Calculated properties

At the PBEsol level, BaCu (R-3m) shows a phonon-limited basal-plane resistivity at 300 K of 23.23 uOhm cm, a phonon-limited resistivity along the c axis at 300 K of 32.01 uOhm cm, an e-ph coupling constant of 0.201 and a mean free path of electrons at 300 K of 12.40 nm.
At the PBEsol level, C2InSiV4 (P-6m2) (lattice fixed to that of V4InGaC2) shows a phonon-limited basal-plane resistivity at 300 K of 21.48 uOhm cm, a phonon-limited resistivity along the c axis at 300 K of 107.0 uOhm cm, an e-ph coupling constant of 0.316 and a mean free path of electrons at 300 K of 4.877 nm.
At the PBEsol level, Sb2Sc3Se (P-3m1) (lattice fixed to that of Y3Sb2Se) shows a phonon-limited basal-plane resistivity at 300 K of 51.38 uOhm cm, a phonon-limited resistivity along the c axis at 300 K of 69.15 uOhm cm, an e-ph coupling constant of 0.371 and a mean free path of electrons at 300 K of 4.564 nm.
According to r²SCAN, Ba-I ((001) in-plane biaxial strain of -1.5%) has a phonon-limited basal-plane resistivity at 300 K of 25.31 uOhm cm, a phonon-limited resistivity along the c axis at 300 K of 24.41 uOhm cm, an e-ph coupling constant of 0.224 and a mean free path of electrons at 300 K of 13.40 nm. In the lab, unstrained Ba (Im-3m) shows a resistivity of 36 μΩ cm (293 K, electrical conductivity). In the lab, unstrained Ba (bcc, Im-3m) shows a resistivity of 35.9 μΩ cm (293 K).
At the r²SCAN level, intermetallic Ir2ZnAl (P4/mmm) shows a phonon-limited basal-plane resistivity at 300 K of 2.715 uOhm cm, a phonon-limited resistivity along the c axis at 300 K of 3.187 uOhm cm, an e-ph coupling constant of 0.122 and a mean free path of electrons at 300 K of 39.90 nm.
According to PBEsol, intermetallic ScAl3 (R-3m) (lattice fixed to that of YAl3) has a phonon-limited basal-plane resistivity at 300 K of 25.74 uOhm cm, a phonon-limited resistivity along the c axis at 300 K of 25.57 uOhm cm, an e-ph coupling constant of 0.331 and a mean free path of electrons at 300 K of 8.145 nm.